First-principles data

cubic CdPd2Sc (space group Fm-3m) / r²SCAN / Sc 3d electron count per atom (filled states) 1.7 / occupied Sc 3d band center relative to the Fermi level -2.52 eV / Pd 4d electron count per atom (filled states) 9.4 / occupied Pd 4d band center relative to the Fermi level -3.24 eV / Cd 4d electron count per atom (filled states) 9.9 / occupied Cd 4d band center relative to the Fermi level -9.01 eV
triclinic CuMg2P2O8 (space group P-1) / r²SCAN / m_h* (13° from a) 3.6 m_e / effective hole mass at 17 degrees from the direction perpendicular to the a–c plane 9.0 m_e / effective mass of holes at 15° to the c-axis 20 m_e
ScSi4B18C (space group C2/m), at 600 K / r²SCAN / frequency ω at which the normalized cumulative κ_L reaches 50% 130 cm-1 / frequency ω at which the normalized cumulative κ_L reaches 90% 415 cm-1
tetragonal Mg2TeSe (space group I-42d), point defect V(Se) / r²SCAN+rVV10 with HSE06 band edges (remark: further charges may be stable) / number of unpaired electrons (q = +2) 0.00 / number of unpaired electrons (q = 0) 0.00 / number of unpaired electrons (q = -1) 1
film of SrF2(111) on CaZn2P2(0001) / r²SCAN+rVV10 with HSE06 band edges / valence band offset E_v(film) − E_v(substrate) -6.06 eV / conduction band offset E_c(film) − E_c(substrate) 1.51 eV
rhombohedral PbCa2I6 (space group R-3m), point defect V(I)^× (site 1 of 3), 36-site supercell / vdW-DF-cx (remark: doubtful: a missing or small moment may come from starting with too little spin, or none) / total spin magnetic moment of the cell 0.000 μ_B / highest spin magnetic moment among all atomic sites 0.000 μ_B
hexagonal ZnPa2Si3 (space group P-6m2) / r²SCAN / reflectance at 450 nm 50 % / reflectance at 550 nm 47 % / reflectance at 633 nm 47 % / reflectance at 650 nm 47 %
cubic Sr4NaB3N6 (space group Im-3m) / r²SCAN / electron DOS mass m_de 0.39 m_e / effective conduction band density of states (300 K) 6.1e+18 cm^-3 / gap to the next-higher conduction band 0.93 eV / hole eff. mass 0.93 m_e / density of states effective mass of holes 1.8 m_e / effective density of states in the valence band at room temperature 6.2e+19 cm^-3
triclinic Zn6AuCu (space group P-1) / r²SCAN / Cu 3d PDOS at E_F (states/eV/Cu atom) 0.055 / Au 5d PDOS at E_F (states/eV/Au atom) 0.058 / Zn 3d PDOS at E_F (states/eV/Zn atom) 0.006
BaMgSiO4 (space group P63) / r²SCAN / average Bader volume per Ba atom 25.4 Å^3 / average Bader volume per Mg atom 5.1 Å^3 / average Bader volume per Si atom 2.8 Å^3 / average Bader volume per O atom 17.9 Å^3
tetragonal AgCu3Sr2As4 (space group P-4m2) / r²SCAN / interband ε_2 at 3 eV 9.8 / interband ε_2 at 5 eV 8.0
monoclinic Sc5TeSe5 (space group C2/m) / r²SCAN / formation energy per atom -1.79 eV atom⁻¹
cubic Ni6La12Ca (space group Im-3) / r²SCAN / V_zz(Ca) 0.00 ×10²¹ V/m² / V_zz(La) -7.73 ×10²¹ V/m² / EFG asymmetry parameter η at the La site 0.38 / unsigned quadrupole coupling constant (QCC) of La 38.5 MHz / highest-frequency La NQR line 8.13 MHz / V_zz(Ni) 6.76 ×10²¹ V/m²
tetragonal InCuGeSe4 (space group I-4), point defect V(Se) / r²SCAN+rVV10 with HSE06 band edges / transition level ε(2+/0) measured from the VBM 0.11 eV / transition level ε(2+/0) measured down from the CBM 1.63 eV / transition level ε(0/-) measured from the VBM 1.41 eV / transition level ε(0/-) measured down from the CBM 0.33 eV / transition level ε(-/2-) measured from the VBM 1.52 eV / transition level ε(-/2-) measured down from the CBM 0.22 eV
Ba2LaF8 (space group I4/mmm) / HSE06 / theoretical single-spin-channel band gap 9.19 eV
chalcopyrite GaCuTe2, electrons as charge carriers / r²SCAN + spin-orbit coupling (remark: The undoped crystal's own electrons and holes change the coefficient by 10 μV/K or more up to 10¹⁸ per cm³ at 900 K, and the second set's often at heavier doping and lower temperature too. Those values hang on the gap, and on giving electrons and holes the same relaxation time. r2SCAN usually makes a gap too narrow. HSE06 gives these bands a gap of 1.18 eV) / Seebeck coefficient S at room temperature and doping concentration 1e+18 cm⁻³ -240 uV/K / Seebeck coefficient S at room temperature and doping concentration 1e+19 cm⁻³ -156 uV/K / Seebeck coefficient S at room temperature and doping concentration 1e+20 cm⁻³ -95 uV/K / Seebeck coefficient S at room temperature and doping concentration 1e+21 cm⁻³ -42 uV/K